## Eu2FeSbO7 [Imma]
r2SCAN+U results
calculated least direct gap: 0.23 eV
calculated band gap with spin-orbit coupling: 0.18 eV

## orthorhombic BaZnO₄ [No. 22]
HSE06 hybrid DFT results
calculated least direct gap: 3.98 eV
calculated band gap with spin-orbit coupling: 3.98 eV
density: 5.21 g/cm³
energy above competing phases: 233 meV/atom